DFT results

- rock-salt BP: r2SCAN unit cell volume 80.44 Å³, number of atoms in the cell 8
- C10H28Cl4P4Si (P-1): r²SCAN+rVV10 volume of the unit cell (47 atoms) 504.3 Å³
- TiZnBi (I4/mmm, #139): PET-OMat-S (machine-learned potential) unit cell volume 252.9 Å³, number of atoms in the cell 12, volume per atom 21.07 Å³
- Mn3AuN (Pm-3m, #221): r2SCAN unit-cell volume 64.80 Å³, number of formula units Z 1